Q: What does r²SCAN+rVV10 give for BaAl₂SnS₆ (C2/c)?
A: The heat capacity per unit mass at constant volume and 298 K is 0.438 J/g·K.

Q: What does r²SCAN+rVV10 give for a neutral O vacancy (site 3 of 6) in Na4NiTeO6 (P-1) (48-atom cell)?
A: The computed width of the largest electronic gap close to E_F is 2.249 eV and the computed energy gap between occupied and unoccupied states is 2.249 eV.

Task: estimate the r²SCAN result for HfIrSn (P-62m).
Answer: cell volume per atom 19.0 Å3/atom

Q: What does r²SCAN give for Na₂TcF₆ (P-3m1)?
A: The cell volume per atom is 12.8 Å3/atom.

Task: estimate the r²SCAN+U and PBEsol+U result for BiNiRhO₆ (P4₂nm).
Answer: maximum thickness-shear-mode (TSM) coupling coefficient k² 1.7 %, maximum effective transverse piezoelectric stress constant of a clamped thin film 0.96 C/m² and maximum thin-film energy harvesting figure of merit 3.0 GPa

Q: What does r²SCAN give for In₂Al₃As₃P₂ (R3m) (biaxial ε_∥ = +1%, (0001) plane)?
A: The cell volume per atom is 24.3 Å3/atom.

Task: estimate the r²SCAN+rVV10 with HSE06 band edges result for N on Te's site in Ga2TeS2 (Cc) (in the growth that favours it most) (remark: further charges may be stable).
Answer: E_form (E_F at midgap) 1.61 eV

Task: estimate the B3PW91 result for SnZn₇S₇Se (P3m1).
Answer: computed band gap 1.33 eV

Task: estimate the r²SCAN result for Y₂Fe₃Co (R-3m).
Answer: dip position in the reflection spectrum 400 nm and reflectance at the local minimum of the reflection spectrum 49 %

Q: What does LDA give for CaCuAs (P4/nmm)?
A: The cell volume per atom is 18.2 Å3/atom.

Q: What does r²SCAN give for Pd₂RhTe₄ (C2/m)?
A: The interband contribution to ε_2 at 3 eV is 9.4 and the interband contribution to ε_2 at 5 eV is 5.9.

Q: What does r²SCAN with HSE06's shift give for a-Ge₀.₃₆Si₀.₂₇Te₀.₂₁Se₀.₁₆ (remark: a learned potential made the glass; this method failed a lab check: Tauc gap, between like materials)?
A: The computed band gap energy by the Tauc method is 0.766 eV.

Task: estimate the r²SCAN+rVV10 result for a hexagonal TaS₂(0001)/trigonal Ti₂O(0001) junction.
Answer: work of separation (WoS) 3.37 J/m^2, shortest interatomic distance across the interface 2.32 Å and contact potential difference (CPD) 1.43 eV

Task: estimate the r²SCAN result for ScMnGe₂ (Immm).
Answer: nearest-neighbour spacing d(Ge–Ge) 2.42 Å, nearest-neighbour bond length d(Mn–Ge) 2.50 Å and nearest-neighbour bond length d(Sc–Ge) 2.72 Å

Task: estimate the r²SCAN result for Sn3O4 (Pbam) (at 300 K).
Answer: median v_g (heat carriers, highest-κ direction) 2.4 km/s and median relaxation time of heat-carrying phonons along the highest-κ direction 12 ps

Task: estimate the r²SCAN result for Mg₆AgIn₂ (C2/m).
Answer: average Bader volume of Mg 11.4 Å³, average Bader volume of Ag 32.2 Å³ and average Bader volume of In 46.3 Å³

Task: estimate the r²SCAN+rVV10 result for a cubic NaCl(110)/rhombohedral BaTiO₃(11-20) junction, fit 2.
Answer: work of separation (WoS) 0.920 J/m^2, shortest interatomic distance across the interface 2.13 Å and dipole potential step across the interface -1.08 eV

Q: What does LDA give for RuPtNi₂ (100) (I-4m2) (7.3 Å slab)?
A: The E_vac − E_F is 5.51 eV.

Task: estimate the r²SCAN result for La6Ir3Au2 (C2/m).
Answer: unscreened intraband plasma energy 2.28 eV, lowest bare plasma energy over all polarisations 2.02 eV, lowest plasmon excitation energy 11.06 eV, quasi-static Q_LSPR (−ε_1/ε_2) at 633 nm 0.46, α_s (opaque sample) 46 % and fraction of daylight transmitted by a 10-nm-thick film 45 %

Q: What does rev-vdW-DF2 give for In₂B₃N₄As (Imm2) (biaxial ε_∥ = +3%, (001) plane)?
A: The strain energy per atom is 19.95 meV/atom and the direction-averaged in-plane stress σ_ip (positive for tension) is 8.871 GPa.

Task: estimate the HSE result for Cd₄BeSe₂Te₃ (Imm2).
Answer: wavenumber of the lowest-lying optical phonon at the Brillouin zone centre (negative if imaginary) 31.52 cm^-1

Q: What does r²SCAN give for Sr₃PtZn (P2₁/m)?
A: The worst-axis resistivity scaling figure of merit ρ_0 × λ is 25.7 ×10⁻¹⁶ Ω m².

Task: estimate the r²SCAN result for La₂ZnO₄ (001) (C2/m) (O-terminated, with La beneath).
Answer: Δz of surface O (positive away from the slab center) -0.10 Å

Q: What does a dielectric-dependent hybrid + SOC give for the AgNbO3/Ca0.5Ba0.5SnO3 heterojunction, strained to Ca0.5Ba0.5SnO3 (001)?
A: The valence-band offset (AgNbO3 minus Ca0.5Ba0.5SnO3) is 1.266 eV, the computed bandgap of AgNbO₃ is 2.204 eV and the computed bandgap of Ca0.5Ba0.5SnO3 is 4.005 eV.